Computed values

Compound & Symmetry & Theory & Elastic constant (C11) [GPa] & Elastic constant (C12) [GPa] & Elastic constant (C13) [GPa] & Elastic constant (C22) [GPa] & Elastic constant (C23) [GPa] & Elastic constant (C33) [GPa] \\
\hline
ordered SiSe$_{0.5}$S$_{1.5}$ & #8 & r2SCAN+rVV10 & 19.9 & 2.4 & 5.1 & 126 & 1.4 & 20.5 \\